DFT results

Au1 Cu2 Zn1 (I-4m2) / HSE06 / cell volume (Z = 2) 111.6 Å³
C3 Nb3 Ta1 Ti2 (P3m1) / PBEsol / volume of the unit cell (Z = 1) 120.5 Å³ / volume per atom 13.39 Å³
K2PbF6 (P-3m1) / r2SCAN / volume of the unit cell 143.2 Å³ / number of atoms in the cell 9
Al1 Mn2 V1 (Pm-3m) / PBE (remark: doubtful) / unit cell volume 197.4 Å³ / number of atoms in the cell 16 / volume per atom 12.34 Å³